According to r²SCAN, La2MoO6 in P2_1/c (temp. 300 K) has a frequency at which the normalised accumulated lattice thermal conductivity for 100 nm crystallites reaches 50% of 46 1/cm and a frequency at which the normalised accumulated lattice thermal conductivity for 100 nm crystallites reaches 90% of 265 1/cm.
According to r²SCAN, Sr2TbCu2GaO7 in Ima2 has a C11 of 187 GPa, a C12 of 76.2 GPa, a C13 of 70.4 GPa, a C22 of 239 GPa, a C23 of 88.6 GPa and a C33 of 264 GPa.